Computed values

[r2SCAN] TaNbN₂ in P6̄m2: unit cell volume = 43.28 Å³, number of formula units Z = 1
[r²SCAN+rVV10] CsGdIn₇Ga₃Te₁₂ in I222: unit cell volume = 1567 Å³, number of formula units Z = 2